First-principles data

TiGe2(010) [Fddd] on top of SrS(100) [Fm-3m] | r2SCAN+rVV10 (remark: this method failed a lab check: work of separation) | work of separation: 0.655 J/m²
W2B(001) [I4/mcm] on top of Mo2B(001) [I4/mcm] | r2SCAN+rVV10 | work of separation: 7.11 J/m² | shortest distance across: 2.16 Å | contact potential: 0.000791 eV